DFT results

Y2Pt3Si (space group R-3m) by DFT-r2SCAN (remark: metallic, and in good metals electrons carry most of the heat) => electronic thermal conductivity κe at 300 K estimated using the Wiedemann-Franz law 41 W/(m K), K/G 2.12, P-wave velocity VP 4.71 km/s, transverse acoustic velocity 2.53 km/s, average elastic wave velocity vm 2.83 km/s, Debye temperature 321 K, minimum lattice thermal conductivity 0.79 W/(m K)
Y3IrPd2Al3 (space group P-62m) by DFT-r2SCAN (remark: metallic, and in good metals electrons carry most of the heat) => electronic thermal conductivity κe at 300 K estimated using the Wiedemann-Franz law 19 W/(m K), K/G 3.00, P-wave velocity VP 4.66 km/s, transverse acoustic velocity 2.24 km/s, average elastic wave velocity vm 2.52 km/s, Debye temperature 277 K, minimum lattice thermal conductivity 0.70 W/(m K)
TaNb2Si6 (space group C222) by DFT-r2SCAN (remark: metallic, and in good metals electrons carry most of the heat) => electronic thermal conductivity κe at 300 K estimated using the Wiedemann-Franz law 24 W/(m K), K/G 1.22, P-wave velocity VP 7.61 km/s, transverse acoustic velocity 4.76 km/s, average elastic wave velocity vm 5.24 km/s, Debye temperature 640 K, minimum lattice thermal conductivity 1.6 W/(m K)
Hf6Al2N (space group Fm-3m) by DFT-r2SCAN (remark: metallic, and in good metals electrons carry most of the heat) => electronic thermal conductivity κe at 300 K estimated using the Wiedemann-Franz law 3.2 W/(m K), K/G 2.79, P-wave velocity VP 4.24 km/s, transverse acoustic velocity 2.09 km/s, average elastic wave velocity vm 2.34 km/s, Debye temperature 263 K, minimum lattice thermal conductivity 0.67 W/(m K)